We ran r2SCAN+U on a random alloy of Ni2Ge0.5Fe0.5O4 in Fd-3m and found that its mean abs. μ_spin in Ni spheres is 1.52 μB, its mean abs. μ_spin in Fe spheres is 3.72 μB and its mean abs. μ_spin in O spheres is 0.10 μB. When vlodavetsite (Ca₂Al(SO₄)₂ClF₂·4H₂O) is calculated with r2SCAN, the √⟨u²⟩ per Cartesian component for Ca at 298 K is 0.098 Å, the √⟨u²⟩ per Cartesian component for Al at 298 K is 0.101 Å, the √⟨u²⟩ per Cartesian component for H at 298 K is 0.179 Å, the √⟨u²⟩ per Cartesian component for S at 298 K is 0.095 Å, the √⟨u²⟩ per Cartesian component for Cl at 298 K is 0.155 Å and the √⟨u²⟩ per Cartesian component for O at 298 K is 0.127 Å. When monoclinic Cu₂HgSnTeS₃ in Cm is calculated with r2SCAN, the principal EFG component V_zz at the Cu site is 2.20 ×10²¹ V/m², the asymmetry parameter η of the Cu EFG tensor is 0.47, the abs(C_Q) for Cu is 11.7 MHz, the max. NQR freq. (Cu) is 6.07 MHz, the principal EFG component V_zz at the Sn site is -3.35 ×10²¹ V/m² and the asymmetry parameter η of the Sn EFG tensor is 0.45. When trigonal Cd₅ZnSe₃Te₃ in P3m1 is calculated with PET-MAD-S 1.6+D3(BJ) (machine-learned potential), the lowest q = 0 optical phonon frequency ν_opt (minus sign if imaginary) is 18.16 cm^-1, the Tr(κ_L)/3 at 300 K is 3.031 W/(m K), the κ_lat ⊥ c at 300 K is 3.079 W/(m K), the lattice thermal conductivity parallel to c (300 K) is 2.933 W/(m K) and the average κ_L at 300 K (isotopically pure) is 3.075 W/(m K).